Simulation summary

When Th$_{2}$COSe (P3m1, no. 156) is calculated with r2SCAN+rVV10, the magnetic moment is 0.00 μB per formula unit. We ran HSEsol on ZnCrSe$_{2}$ (P$\bar{4}$m2, no. 115) (remark: the magnetic order is undecided) and found that its magnetic moment is 4.0 μB per formula unit.